K2Mo5O15 (P21/m) by r2SCAN+rVV10 → total magnetic moment 0.00 μB per formula unit
MnCoZnAs (I41/amd) by DFT-r2SCAN → total magnetic moment 0.00 μB per formula unit
BeB2C2 (Pmmn) by rev-vdW-DF2 → total magnetic moment 0.00 μB per formula unit
CoSnO3 (R-3) by DFT-HSE06 (remark: other calculations of this phase find no net moment) → total magnetic moment 3.0 μB per formula unit
TaNbO2Cl4 (Cm) by r2SCAN+rVV10 → total magnetic moment 0.00 μB per formula unit
Y2CoP (P21/m) by DFT-r2SCAN → total magnetic moment 0.00 μB per formula unit
CaCoOsSi2 (I-4m2) by DFT-r2SCAN → total magnetic moment 0.00 μB per formula unit
Cs3RhTl4 (P4/mmm) by DFT-r2SCAN → total magnetic moment 0.00 μB per formula unit